First-principles data

r²SCAN predicts that ThGeO4 (Ama2) (spin-unpolarized) has a D_calc of 7.34 g/cm³ and a cohesive energy E_c of 6.47 eV per atom. In the lab, ThGeO4 (scheelite (α), I41/a) shows a density of 8.05 g/cm³ (X-ray density).